First-principles data

- Tl4PbTe3 (I4/mcm), element: Te: r²SCAN, initial state alone average Te 3d5/2 binding energy in the initial-state approximation 571.51 eV, site-to-site spread (max − min) of Te 3d5/2 binding energies in the initial-state approximation 0.26 eV